Simulation summary

orthorhombic RbF·2H2O [No. 26] | r²SCAN+rVV10 | in-plane conduction-band effective mass: 0.54 m₀ | conduction-band density-of-states effective mass: 0.54 m₀ | 300 K effective density of conduction-band states NC: 9.8e+18 per cm³ | CB1–CB2 separation: 1.93 eV | hole effective mass mp*: 6.7 m₀ | in-plane hole effective mass: 6.0 m₀
monoclinic BrIMg [No. 11] | r²SCAN+rVV10 | in-plane conduction-band effective mass: 0.28 m₀ | conduction-band density-of-states effective mass: 0.31 m₀ | 300 K effective density of conduction-band states NC: 4.2e+18 per cm³ | CB1–CB2 separation: 0.26 eV | hole effective mass mp*: 0.82 m₀ | in-plane hole effective mass: 0.62 m₀
schmitterite (O5TeU) [No. 57] | r²SCAN+rVV10 | in-plane conduction-band effective mass: 6.8 m₀ | conduction-band density-of-states effective mass: 14 m₀ | 300 K effective density of conduction-band states NC: 1.3e+21 per cm³ | CB1–CB2 separation: 0.00 eV | hole effective mass mp*: 3.0 m₀ | in-plane hole effective mass: 2.4 m₀
monoclinic C8H8CuN6O4 [No. 14] | r²SCAN+rVV10 | in-plane conduction-band effective mass: 1.7 m₀ | conduction-band density-of-states effective mass: 2.1 m₀ | 300 K effective density of conduction-band states NC: 7.7e+19 per cm³ | spacing of the two lowest conduction bands in the spin channel of the CBM: 0.14 eV | spin splitting between the conduction band edges: 0.10 eV | hole effective mass mp*: 8.0 m₀